Q: What does r²SCAN and HSE06 give for Dy2Cu(SO4)2(TeO3)2 in P-1?
A: The ν of the strongest IR band is 1188 1/cm, the infrared intensity I_IR of the strongest IR-active phonon is 2362 km/mol, the summed IR intensity ΣI_IR is 14537 km/mol and the ω_LO,max is 1252 1/cm.

Task: estimate the r²SCAN result for Zn2Ge2AsP3 in C2, #5.
Answer: ν of the strongest IR band 337 1/cm, infrared intensity I_IR of the strongest IR-active phonon 399 km/mol, summed IR intensity ΣI_IR 1743 km/mol and ω_LO,max 393 1/cm

Q: What does r²SCAN give for Cu2O3 in Fdd2, #43?
A: The ν of the strongest IR band is 623 1/cm, the infrared intensity I_IR of the strongest IR-active phonon is 423 km/mol, the summed IR intensity ΣI_IR is 1142 km/mol and the ω_LO,max is 657 1/cm.

Q: What does r²SCAN give for BaSr11Al4O16F4 in P422, #89?
A: The ν of the strongest IR band is 704 1/cm, the infrared intensity I_IR of the strongest IR-active phonon is 4261 km/mol, the summed IR intensity ΣI_IR is 19429 km/mol and the ω_LO,max is 823 1/cm.

Task: estimate the r²SCAN+rVV10 and r²SCAN result for Mg3HgSe4 in Pmn21, #31.
Answer: ν of the strongest IR band 283 1/cm, infrared intensity I_IR of the strongest IR-active phonon 498 km/mol, summed IR intensity ΣI_IR 2102 km/mol and ω_LO,max 333 1/cm

Task: estimate the r²SCAN result for double perovskite Ba2ZnUO6.
Answer: ν of the strongest IR band 552 1/cm, infrared intensity I_IR of the strongest IR-active phonon 4071 km/mol, summed IR intensity ΣI_IR 8011 km/mol and ω_LO,max 665 1/cm

Q: What does r²SCAN+U and HSE06 give for weberite-type Ag2MgCrF7 in Imma?
A: The ν of the strongest IR band is 488 1/cm, the infrared intensity I_IR of the strongest IR-active phonon is 457 km/mol, the summed IR intensity ΣI_IR is 2820 km/mol and the ω_LO,max is 632 1/cm.

Task: estimate the r²SCAN result for LiSr2ReN4 in P21/m.
Answer: ν of the strongest IR band 758 1/cm, infrared intensity I_IR of the strongest IR-active phonon 1435 km/mol, summed IR intensity ΣI_IR 6404 km/mol and ω_LO,max 980 1/cm

Task: estimate the r²SCAN result for WO2(TeO3) in Cc.
Answer: ν of the strongest IR band 618 1/cm, infrared intensity I_IR of the strongest IR-active phonon 2461 km/mol, summed IR intensity ΣI_IR 11634 km/mol and ω_LO,max 997 1/cm

Q: What does r²SCAN give for SrAuO2 in C2/m?
A: The ν of the strongest IR band is 502 1/cm, the infrared intensity I_IR of the strongest IR-active phonon is 639 km/mol, the summed IR intensity ΣI_IR is 2047 km/mol and the ω_LO,max is 643 1/cm.

Task: estimate the r²SCAN+U result for Y2CoRhO6 in P21/c, #14.
Answer: ν of the strongest IR band 581 1/cm, infrared intensity I_IR of the strongest IR-active phonon 1129 km/mol, summed IR intensity ΣI_IR 7163 km/mol and ω_LO,max 666 1/cm

Task: estimate the r²SCAN result for Ho2Te4O11 in C2/c, #15.
Answer: ν of the strongest IR band 555 1/cm, infrared intensity I_IR of the strongest IR-active phonon 1733 km/mol, summed IR intensity ΣI_IR 14730 km/mol and ω_LO,max 817 1/cm

Task: estimate the r²SCAN and HSE06 result for Eu(BH4)2 in Pbcn, #60.
Answer: ν of the strongest IR band 2425 1/cm, infrared intensity I_IR of the strongest IR-active phonon 775 km/mol, summed IR intensity ΣI_IR 3577 km/mol and ω_LO,max 2460 1/cm

Task: estimate the r²SCAN result for zinc-blende ZnO.
Answer: ν of the strongest IR band 390 1/cm, infrared intensity I_IR of the strongest IR-active phonon 1015 km/mol, summed IR intensity ΣI_IR 1015 km/mol and ω_LO,max 559 1/cm
Experiment gives ZnO (wurtzite, P63mc) a zone-centre LO phonon of 583 cm⁻¹ (E1, bulk, Raman).

Q: What does r²SCAN give for beta-BaB4O7?
A: The ν of the strongest IR band is 757 1/cm, the infrared intensity I_IR of the strongest IR-active phonon is 1798 km/mol, the summed IR intensity ΣI_IR is 12546 km/mol and the ω_LO,max is 1348 1/cm.

Task: estimate the r²SCAN+U and HSE06 result for α-MnMoO4 in C2/m, #12.
Answer: ν of the strongest IR band 707 1/cm, infrared intensity I_IR of the strongest IR-active phonon 896 km/mol, summed IR intensity ΣI_IR 4167 km/mol and ω_LO,max 992 1/cm